DFT results

HSE06 predicts that Al-site Ga neighboring Al-site Ga in AlN has an association energy (Ga_Al[0] + Ga_Al[0] -> (Ga_Al–Ga_Al)[0], energy released on pairing) of -0.01 eV.

r²SCAN gives a neutral Se-on-Cu antisite in NaCuMnSe2 [Cm] (30-atom cell) a net μ_spin per cell of 1.001 μ_B and a maximum site-projected spin moment of 4.186 μ_B.

r²SCAN predicts that Ag4RuO5 [P-1] has a ΔEf of -0.46 eV/atom.

r²SCAN predicts that LiTl2ScF6 [Fm-3m] has a mean net atomic charge of Li from Bader analysis of 0.93 e, a mean net atomic charge of Tl from Bader analysis of 0.88 e, a mean net atomic charge of Sc from Bader analysis of 2.23 e and a mean net atomic charge of F from Bader analysis of -0.82 e.

DD-RSH-CAM gives Te-site Sb in Ge(TeO3)2 [P21/c] an ε(0/+3) − Ev of 1.58 eV, an Ec − ε(0/+3) of 5.24 eV, an ε(-1/0) − Ev of 2.74 eV and an Ec − ε(-1/0) of 4.08 eV.

r²SCAN predicts that Eu2YbTaO6 [C2/m] has a plasma frequency of 0.35 eV, an rms band velocity at the Fermi level of 0.23 ×10⁵ m/s, a figure of merit ρ0λ of 101 ×10⁻¹⁶ Ω m², an ωp,min of 0.27 eV, a maximum plasma frequency of 0.44 eV and a figure of merit ρλ along the optimal transport axis of 72.2 ×10⁻¹⁶ Ω m².

r²SCAN predicts that LaNiCuGa2 [P4/nmm] has an unscreened plasma energy of the conduction electrons of 4.41 eV, a lowest unscreened intraband plasma energy over electric-field directions of 3.37 eV, a lowest plasmon energy of 13.35 eV, a localized surface plasmon resonance quality factor −ε1/ε2 at 633 nm of 0.40, an αs (opaque sample) of 37 % and a T_lum (film thickness 10 nm) of 32 %.

r2SCAN+U gives a randomly substituted solid solution of SrMo0.75Fe0.25O3 [P4/mmm] a mixing energy per atom (ΔE_mix) of -77.5 meV/atom, a regular solution parameter Ω of -2.067 eV per shared site, a density of 5.84 g/cm³ and a relative volume of mixing ΔV_mix/V_Vegard of 0.8 %.

PET-MAD-S 1.6 (machine-learned potential) predicts that Sr2AlVO6 [Fm-3m] has a lowest optical-branch frequency at the BZ center (negative for an imaginary mode) of 145.7 1/cm, a mean κ_lat (T = 300 K) of 8.921 W/m-K and a mean κ_lat of the monoisotopic crystal at T = 300 K of 8.942 W/m-K.

HSE06 predicts that Ba2BiFeS5 [Pnma] has an electronic dielectric constant of 6.20, an index of refraction of 2.49, an optical birefringence of 0.044, a sub-gap reflectivity R of 0.182 and an electronic part of the polarisability (αel) of 36.0 Å³ per formula unit.

r²SCAN predicts that SrCaCuGeSi2 [Fmmm] has a number of 3p electrons per silicon atom in filled states of 3.4 and a mean energy of the filled silicon 3p states measured from the Fermi level of -2.97 eV.

r²SCAN predicts that Sr2Ca(AsO4)2 [R-3m] has a G-modulus of 43.7 GPa, a Young's modulus E of 114 GPa, a Poisson's ratio ν of 0.30, a density of 4.65 g/cm³, a bulk modulus of 94.7 GPa and an A^U of 0.43.

r²SCAN predicts that BaMgIn [Pnma] has an imaginary part of the interband dielectric function at 0.5 eV of 37, an imaginary part of the interband dielectric function at 0.75 eV of 28, an imaginary part of the interband dielectric function at 1 eV of 17, an imaginary part of the interband dielectric function at 1.25 eV of 22, an imaginary part of the interband dielectric function at 1.5 eV of 23 and an imaginary part of the interband dielectric function at 2 eV of 14.

LDA gives TaNi2Cu [I-4m2] a ΔEf of -0.18 eV/atom.

r²SCAN predicts that Pb3SnSe4 [I-42m] has a mean atomic volume of 32.0 Å³ per atom.

HSE06 gives Sn_Si substitutional defect at the C54 TiSi2(111)/Si(001) interface (1.12×10¹⁴ atoms/cm²) (remark: an idealized interface; the same calculation in r2SCAN failed its lab check) an energy change on moving the impurity from bulk silicon to the interface of -0.48 eV, a dopant segregation energy, C54 TiSi2 bulk to interface of -1.30 eV, a partition energy between C54-TiSi2 and Si (E in C54-TiSi2 minus E in Si) of 0.81 eV and a ΔSBH for electrons (doped − undoped) of -0.01 eV.

r2SCAN+rVV10 with HSE06 band edges gives hexagonal zinc oxide (10-10) covered by monoclinic hafnium oxide (10-1) a VBO (film relative to the substrate) of -0.210 eV and a CBO (film relative to the substrate) of 2.93 eV. In the lab, the interface of HfO2 with ZnO shows a conduction band offset of 2.29 eV (HfO2's edge is the higher).

r²SCAN gives a (112)-oriented surface of CaNiIn3 [Pnma] (NM calculation) a surface energy of 0.88 J m-2.

r²SCAN predicts that Sr2Au4Ga3Bi [P-4m2] has a N(EF) with SOC of 0.45 per eV per atom.

r²SCAN predicts that LaY3Au4 [R-3m] has an imaginary part of the interband dielectric function at 3 eV of 4.9 and an imaginary part of the interband dielectric function at 5 eV of 7.3.

r2SCAN+rVV10 predicts that Cs2Hg2UTe4 [P2/m] has a μ0M of 0.067 T.

r2SCAN with HSE06 band edges predicts that a H interstitial in Ca2Ti3O8 [C2/m] (remark: further charges may be stable) has a N_unpaired (q = +1) of 0.00 and a N_unpaired (q = 0) of 1.

r²SCAN predicts that a (10-110)-oriented surface of ScHf4N5 [R-3m] (ScHf4N5 termination above ScHf4N5) has a surface energy of 1.64 J m-2.

r2SCAN+U shifted to the HSE06 gap predicts that MgFeF5 [P21/c] has a direct absorption onset at α = 1 μm⁻¹ of 5.18 eV, a calculated offset of the absorption onset above the band gap of 0.03 eV, a direct absorption onset at α = 10 μm⁻¹ of 5.86 eV, an absorption coefficient at 589 nm from direct transitions of 0.00 per μm and an ideal solar conversion efficiency of a 0.5 micron thick PV cell without phonon-assisted absorption of 0.0 %.